{"formula": "Rh4Ni2Hf2B", "sg": "I4/mmm", "xc": "r2SCAN, harmonic", "ratio of the frequencies just above and just below the lowest phonon gap in r2SCAN (1 for a gapless spectrum)": 1.99, "zero-point vibrational energy (ZPVE) from the r2SCAN meta-GGA [meV per atom]": 39.4, "r2SCAN vibrational entropy at 298 K [J/(mol K)]": 271.8}
{"formula": "BiAl8Ga7Sb16", "sg": "P1", "xc": "r2SCAN, harmonic", "ratio of the frequencies just above and just below the lowest phonon gap in r2SCAN (1 for a gapless spectrum)": 1.2, "zero-point vibrational energy (ZPVE) from the r2SCAN meta-GGA [meV per atom]": 30.8, "r2SCAN vibrational entropy at 298 K [J/(mol K)]": 1165}